Zn2BaSi2O7 (Cmcm) by DFT-r2SCAN -> effective mass of electrons 0.43 m_0
Ga4S4TeSe (Imm2) by DFT-HSE06 -> effective mass of electrons 0.44 m_0